Al3In3WO12 (R3) by MACE-MPA-0+D3(BJ) (machine-learned potential) => conventional cell volume (hexagonal axes, 57 atoms) 632.0 Å³, volume per atom 11.09 Å³
La3BC2F2 (Pnma) by r2SCAN meta-GGA => conventional cell volume 565.4 Å³, number of formula units Z 4, volume per atom 17.67 Å³
open-framework Si (Si24) by spline MEAM (force field) => conventional cell volume 504.2 Å³, number of atoms in the cell 24, volume per atom 21.01 Å³
Co (No. 229) by DFT-LDA => conventional cell volume (2 atoms) 20.65 Å³, volume per atom 10.32 Å³